Calculated properties

MgHgTe2 in R3m
functional: derived from AMSET without the carriers' screening of phonons (r2SCAN's bands fitted to HSE06's, with spin-orbit coupling), and from the phonons' Boltzmann equation (r2SCAN+rVV10)
peak figure of merit with electrons at 300 K for the calculated lattice: 0.05